Simulation summary

Formula	Space group	Theory	ΔHf [eV per atom]
SmSbSe	P4/nmm	r2SCAN+rVV10	-1.63
Y5Ru2Ge	I4/mcm	DFT (r2SCAN)	-0.48